crystal, symmetry, system, method, result
Co3Ni5Al4, P3m1, -, SevenNet-l3i5 (machine-learned potential), polycrystalline shear modulus in the Voigt-Reuss-Hill approximation 43.06 GPa; VRH-averaged elastic modulus E 119.8 GPa; elastic stiffness constant C11 298.4 GPa; elastic stiffness constant C12 145.8 GPa; elastic stiffness constant C13 115.3 GPa; elastic stiffness constant C33 300.7 GPa
AgCu₂TaSe₄ (silver copper tantalum selenide), P-42m, Cu vacancy, r²SCAN+rVV10 with HSE06 band edges, (0/-) acceptor level above the valence band 0.20 eV; (0/-) acceptor level below the conduction band 2.11 eV
ZrSnSe₄ (zirconium tin selenide), Imm2, 600 K, r²SCAN+rVV10, median group speed of heat-carrying modes in the direction of best heat conduction 1.9 km/s; κ-weighted median phonon lifetime for transport along the most conductive direction 5.9 ps
MgCd6Te7, Cm, -, r²SCAN, a-axis length 8.014 Å; lattice parameter b 32.39 Å; cell parameter along the c axis 4.631 Å
CuHgInTe₃ (copper mercury indium telluride), P1, -, GGA-PBEsol, volume 31.1 A^3/atom
Tl₂NiPdCl₆ (thallium nickel palladium chloride), Fm-3m, -, r²SCAN+U shifted to the HSE06 gap, α_direct at λ = 589 nm 0.39 per μm; maximum theoretical PV efficiency for a 0.5-micrometer-thick absorber (direct absorption only) 10.6 %
Ce₂PH₄, R-3m, -, r²SCAN, plasma frequency 0.37 eV; Fermi velocity vF (rms) 0.38 ×10⁵ m/s; figure of merit ρ0λ 150 ×10⁻¹⁶ Ω m²; lowest Drude plasma frequency 0.16 eV; largest principal value of ωp 0.44 eV; ρλ product along the best axis 107 ×10⁻¹⁶ Ω m²
double perovskite LiLa₂OsO₆, -, -, r²SCAN, number of electrons in occupied 5d states per La atom 1.1; occupied La 5d band centre relative to the VBM -4.01 eV; number of electrons in occupied 4f states per La atom 0.2; occupied La 4f band centre relative to the VBM -2.98 eV; number of electrons in occupied 5d states per Os atom 5.2; occupied Os 5d band centre relative to the VBM -4.45 eV